## Zr3NbC4 (Cmmm), (010) surface
DFT-r2SCAN results
surface energy: 1.63 J/m²

## Pb₃P₄O₁₃ (P1̄, No. 2)
DFT-HSE06 results
energy of formation: -2.06 eV per atom